Simulation summary

[PBEsol] CdCu2PbTe4 [No. 121]: cell volume V (Z = 2) = 484.6 Å³
[r2SCAN] Ba24MnMo7O48 [No. 1]: conventional cell volume (80 atoms) = 1287 Å³
[rev-vdW-DF2] Ti3TaN [Pm-3m]: volume of the conventional unit cell (5 atoms) = 71.52 Å³, volume per atom = 14.30 Å³
[HISS] AlCoRuZr [No. 216] (remark: doubtful: the cell isn't fully relaxed): cell volume V = 228.2 Å³, number of formula units Z = 4